pucherite (BiVO4), Ni incorporated on the vanadium sublattice, Δμ at the growth limit of lowest defect ΔHf by r2SCAN with HSE06 band edges (remark: further charges may be stable) → defect formation energy at the valence band maximum (q = +2) 0.95 eV, defect formation energy at the valence band maximum (q = +1) 2.07 eV, defect formation energy at the valence band maximum (q = 0) 3.50 eV, defect formation energy at the valence band maximum (q = -1) 4.12 eV, defect formation energy at the valence band maximum (q = -2) 5.41 eV
CdZnSe2 (#160), Cd on the Zn site, Δμ at the growth limit of lowest defect ΔHf by r2SCAN+rVV10 with HSE06 band edges → defect formation energy at the valence band maximum (q = 0) -0.10 eV